DFT results

1. orthorhombic germanium monosulfide, p-type carriers: r²SCAN + SOC absolute Seebeck coefficient S(T = 600 K) at doping level N = 1e+18 cm⁻³ 633 μV K⁻¹, absolute Seebeck coefficient S(T = 600 K) at doping level N = 1e+19 cm⁻³ 436 μV K⁻¹, absolute Seebeck coefficient S(T = 600 K) at doping level N = 1e+20 cm⁻³ 249 μV K⁻¹, absolute Seebeck coefficient S(T = 600 K) at doping level N = 1e+21 cm⁻³ 119 μV K⁻¹